r2SCAN+rVV10 predicts that chalcopyrite CuAlSe2 has a net spin moment of 0.00 μB per atom.
r2SCAN gives NbCo (R-3m) a net spin moment of 0.12 μB per atom.